Computed values

crystal & space group & functional & result \\
\hline
Al$_2$Cu$_2$Si$_3$P$_7$ & P1 & DFT-r2SCAN & volume of the conventional unit cell (14 atoms) 259.3 Å³ \\
AlGePo & R-3m & r2SCAN+rVV10 & unit cell volume (hexagonal axes) 532.4 Å³; number of atoms in the cell 18; volume per atom 29.58 Å³ \\